With r²SCAN, we obtain for Gd2 Pt1 Ru1 (space group P4/mmm) a hyperbolic spectral bandwidth Δ(ħω) of 0.00 eV and a mean interband ε″ (800–2500 nm) of 44. With r²SCAN, we obtain for Y2Au3Zn4Al (space group P-4m2) a hyperbolic spectral bandwidth Δ(ħω) of 0.00 eV and a mean interband ε″ (800–2500 nm) of 35. Calculations on Pd1 Pt6 Sb2 (space group Immm) with r²SCAN yield a hyperbolic spectral bandwidth Δ(ħω) of 0.00 eV and a mean interband ε″ (800–2500 nm) of 41. With r²SCAN, we obtain for Mg3 Y3 Zn8 (space group Immm) a hyperbolic spectral bandwidth Δ(ħω) of 0.00 eV and a mean interband ε″ (800–2500 nm) of 45. Calculations on Pd3 Y3 Zn1 (space group Cmcm) with r²SCAN yield a hyperbolic spectral bandwidth Δ(ħω) of 0.00 eV and a mean interband ε″ (800–2500 nm) of 44. Calculations on Ga3 La1 Mg5 (space group Cmcm) with r²SCAN yield a hyperbolic spectral bandwidth Δ(ħω) of 0.00 eV and a mean interband ε″ (800–2500 nm) of 49. With r2SCAN+rVV10, we obtain for Ca1 La1 S1 Se1 (space group R3m) a hyperbolic spectral bandwidth Δ(ħω) of 0.00 eV and a mean interband ε″ (800–2500 nm) of 3.7. Calculations on Ag1 Rh1 Sr2 (space group P2_1/m) with r²SCAN yield a hyperbolic spectral bandwidth Δ(ħω) of 0.00 eV and a mean interband ε″ (800–2500 nm) of 27. Calculations on Pt2 Rh1 Sc4 (space group R-3m) with r²SCAN yield a hyperbolic spectral bandwidth Δ(ħω) of 0.00 eV and a mean interband ε″ (800–2500 nm) of 30. With r²SCAN, we obtain for Nb14RhSn (space group Cmmm) a hyperbolic spectral bandwidth Δ(ħω) of 0.00 eV and a mean interband ε″ (800–2500 nm) of 67. With r²SCAN, we obtain for Ga2 Ir7 Y3 (space group R-3m) a hyperbolic spectral bandwidth Δ(ħω) of 0.00 eV and a mean interband ε″ (800–2500 nm) of 53. Calculations on Au1 Ge5 Se4 (space group I4/mmm) with r²SCAN yield a hyperbolic spectral bandwidth Δ(ħω) of 0.00 eV and a mean interband ε″ (800–2500 nm) of 42. With r²SCAN, we obtain for Ir3 Mg2 Si1 (space group R-3m) a hyperbolic spectral bandwidth Δ(ħω) of 0.00 eV and a mean interband ε″ (800–2500 nm) of 43. Calculations on Cu1 Rh2 Sc4 (space group R-3m) with r²SCAN yield a hyperbolic spectral bandwidth Δ(ħω) of 0.00 eV and a mean interband ε″ (800–2500 nm) of 28. With r²SCAN, we obtain for Cu2 Pd1 Y3 (space group Cmmm) a hyperbolic spectral bandwidth Δ(ħω) of 0.00 eV and a mean interband ε″ (800–2500 nm) of 24. With r²SCAN, we obtain for Ga8 In1 (space group I4/mmm) a hyperbolic spectral bandwidth Δ(ħω) of 0.00 eV and a mean interband ε″ (800–2500 nm) of 57. With r²SCAN, we obtain for C1 S4 Sc8 (space group R-3m) a hyperbolic spectral bandwidth Δ(ħω) of 0.00 eV and a mean interband ε″ (800–2500 nm) of 28. Calculations on Ca2YMgS4 (space group P2/m) with r²SCAN yield a hyperbolic spectral bandwidth Δ(ħω) of 0.00 eV and a mean interband ε″ (800–2500 nm) of 0.54. Calculations on Ge3 Ni4 Sn1 Sr2 (space group P-4m2) with r²SCAN yield a hyperbolic spectral bandwidth Δ(ħω) of 0.00 eV and a mean interband ε″ (800–2500 nm) of 38. Calculations on B2 Co3 Er1 (space group P6/mmm) with r²SCAN yield a hyperbolic spectral bandwidth Δ(ħω) of 0.00 eV and a mean interband ε″ (800–2500 nm) of 34. Calculations on Al2 Ba3 Ge1 Sn1 (space group Imm2) with r²SCAN yield a hyperbolic spectral bandwidth Δ(ħω) of 0.22 eV and a mean interband ε″ (800–2500 nm) of 9.6. Calculations on YTeS (space group Immm) with r2SCAN+rVV10 yield a hyperbolic spectral bandwidth Δ(ħω) of 2.12 eV and a mean interband ε″ (800–2500 nm) of 1.2. Calculations on Ba3Nb2S7 (space group I4/mmm) with r2SCAN+rVV10 yield a hyperbolic spectral bandwidth Δ(ħω) of 0.55 eV and a mean interband ε″ (800–2500 nm) of 5.7. Calculations on C1 Cd2 Sc2 (space group R-3m) with r²SCAN yield a hyperbolic spectral bandwidth Δ(ħω) of 0.00 eV and a mean interband ε″ (800–2500 nm) of 33.